First-principles data

According to HSE, KWF7 [R3m] has a unit-cell volume (hexagonal axes) of 541.9 Å³ and a number of formula units Z of 3.
At the PET-OMAD-S+D3(BJ) (machine-learned potential) level, TiZr2S5Se [Cm] shows a unit-cell volume of 353.6 Å³ and a number of formula units Z of 2.
According to r²SCAN+D3, D019 Sc3In has a unit-cell volume of 181.4 Å³ and a number of atoms in the cell of 8.
At the GGA-PBEsol level, InGa2Al3N6 [P3m1] shows a unit-cell volume (Z = 1) of 138.6 Å³ and a volume per atom of 11.55 Å³.
According to SevenNet-0 (machine-learned potential), Pb3Hg4Se2Te5 [R3m] has a unit-cell volume (hexagonal axes, Z = 3) of 1652 Å³.
According to r²SCAN, ThFeAl4 [Cmcm] has a unit-cell volume of 437.5 Å³ and a number of atoms in the cell of 24.
According to r²SCAN, YLuNi2Sb2 [P-4m2] has a unit-cell volume of 123.8 Å³ and a number of atoms in the cell of 6.
At the GGA-PBEsol level, Ca2ZrSnN4 [P2/m] shows a unit-cell volume of 104.6 Å³ and a number of atoms in the cell of 8.
At the HSE level, ZrMoNi2Ge4 [P4mm] shows a unit-cell volume (Z = 1) of 119.9 Å³.
At the r²SCAN level, D022 tantalum trialuminide [I4/mmm] shows a unit-cell volume (8 atoms) of 125.1 Å³.
According to DFT-LDA, 2H-SnS2 [P-3m1] has a unit-cell volume (Z = 1) of 64.88 Å³.
According to PW91, LiAlHf2O6 [Pmm2] has a unit-cell volume (10 atoms) of 129.0 Å³.